## Pd-Ag-Ga compound Pd$_{4}$AgGa (Cmmm, orthorhombic)
r²SCAN results
imaginary part of the dielectric constant due to interband transitions at 0.5 eV: 58
imaginary part of the dielectric constant due to interband transitions at 0.75 eV: 39
imaginary part of the dielectric constant due to interband transitions at 1 eV: 31
imaginary part of the dielectric constant due to interband transitions at 1.25 eV: 24
imaginary part of the dielectric constant due to interband transitions at 1.5 eV: 21
imaginary part of the dielectric constant due to interband transitions at 2 eV: 15

## potassium silver chloride K$_{3}$Ag$_{2}$Cl$_{6}$ (I4/mmm, tetragonal)
r2SCAN+rVV10 results
imaginary part of the dielectric constant due to interband transitions at 3 eV: 0.01
imaginary part of the dielectric constant due to interband transitions at 5 eV: 1.2

## Ga-Sn compound Ga$_{3}$Sn (Cmcm, orthorhombic)
r²SCAN results
imaginary part of the dielectric constant due to interband transitions at 3 eV: 7.9
imaginary part of the dielectric constant due to interband transitions at 5 eV: 1.7

## Ag-Au-Zn compound Ag$_{3}$Au$_{8}$Zn$_{2}$ (Cmmm, orthorhombic)
r²SCAN results
imaginary part of the dielectric constant due to interband transitions at 0.5 eV: 97
imaginary part of the dielectric constant due to interband transitions at 0.75 eV: 54
imaginary part of the dielectric constant due to interband transitions at 1 eV: 34
imaginary part of the dielectric constant due to interband transitions at 1.25 eV: 28
imaginary part of the dielectric constant due to interband transitions at 1.5 eV: 20
imaginary part of the dielectric constant due to interband transitions at 2 eV: 9.6

## Ba-Ag-Ga compound BaAgGa (C2/m, monoclinic)
r²SCAN results
imaginary part of the dielectric constant due to interband transitions at 0.5 eV: 36
imaginary part of the dielectric constant due to interband transitions at 0.75 eV: 45
imaginary part of the dielectric constant due to interband transitions at 1 eV: 33
imaginary part of the dielectric constant due to interband transitions at 1.25 eV: 20
imaginary part of the dielectric constant due to interband transitions at 1.5 eV: 18
imaginary part of the dielectric constant due to interband transitions at 2 eV: 13

## La-Pt-Ag compound LaPtAg (Pmma, orthorhombic)
r²SCAN results
imaginary part of the dielectric constant due to interband transitions at 3 eV: 11
imaginary part of the dielectric constant due to interband transitions at 5 eV: 6.9

## Hf-Rh-Cu compound Hf$_{4}$Rh$_{3}$Cu (I4/mmm, tetragonal)
r²SCAN results
imaginary part of the dielectric constant due to interband transitions at 0.5 eV: 90
imaginary part of the dielectric constant due to interband transitions at 0.75 eV: 72
imaginary part of the dielectric constant due to interband transitions at 1 eV: 44
imaginary part of the dielectric constant due to interband transitions at 1.25 eV: 21
imaginary part of the dielectric constant due to interband transitions at 1.5 eV: 13
imaginary part of the dielectric constant due to interband transitions at 2 eV: 9.3

## Y-Sn compound Y$_{4}$Sn$_{3}$ (I$\bar{4}$3d, cubic)
r²SCAN results
imaginary part of the dielectric constant due to interband transitions at 3 eV: 11
imaginary part of the dielectric constant due to interband transitions at 5 eV: 8.0

## indium telluride In$_{3}$Te$_{4}$ (C2/m, monoclinic)
r2SCAN+rVV10 results
imaginary part of the dielectric constant due to interband transitions at 3 eV: 10
imaginary part of the dielectric constant due to interband transitions at 5 eV: 9.5

## Sc-Zr-Pd compound Sc$_{5}$ZrPd$_{6}$ (Immm, orthorhombic)
r²SCAN results
imaginary part of the dielectric constant due to interband transitions at 0.5 eV: 26
imaginary part of the dielectric constant due to interband transitions at 0.75 eV: 11
imaginary part of the dielectric constant due to interband transitions at 1 eV: 14
imaginary part of the dielectric constant due to interband transitions at 1.25 eV: 14
imaginary part of the dielectric constant due to interband transitions at 1.5 eV: 9.3
imaginary part of the dielectric constant due to interband transitions at 2 eV: 5.6

## Mn-Ga compound MnGa (I4$_{1}$/amd, tetragonal)
r²SCAN results
imaginary part of the dielectric constant due to interband transitions at 0.5 eV: 29
imaginary part of the dielectric constant due to interband transitions at 0.75 eV: 25
imaginary part of the dielectric constant due to interband transitions at 1 eV: 27
imaginary part of the dielectric constant due to interband transitions at 1.25 eV: 27
imaginary part of the dielectric constant due to interband transitions at 1.5 eV: 23
imaginary part of the dielectric constant due to interband transitions at 2 eV: 23

## Y-Ni-Pd compound Y$_{4}$Ni$_{2}$Pd (I$\bar{4}$2d, tetragonal)
r²SCAN results
imaginary part of the dielectric constant due to interband transitions at 0.5 eV: 86
imaginary part of the dielectric constant due to interband transitions at 0.75 eV: 49
imaginary part of the dielectric constant due to interband transitions at 1 eV: 33
imaginary part of the dielectric constant due to interband transitions at 1.25 eV: 29
imaginary part of the dielectric constant due to interband transitions at 1.5 eV: 27
imaginary part of the dielectric constant due to interband transitions at 2 eV: 18